Simulation summary

Within a search for surface states (r2SCAN+rVV10), AlSb (F-43m) is found to have a theoretical surface E_g with a semi-local functional of 0.89 eV.